Calculated properties

N-type conduction in monoclinic antimony(III) sulfide (space group C2/m) was studied in HSE06 + spin-orbit coupling, where its Seebeck coefficient at 900 K (doping 1e+18 per cm³) equals -584 μV/K, its Seebeck coefficient at 900 K (doping 1e+19 per cm³) equals -388 μV/K, its Seebeck coefficient at 900 K (doping 1e+20 per cm³) equals -206 μV/K and its Seebeck coefficient at 900 K (doping 1e+21 per cm³) equals -63 μV/K.

Within DFT (r2SCAN), orthorhombic Nb2Co5Ir (space group Amm2) is found to have a formation energy of -0.1 eV/atom.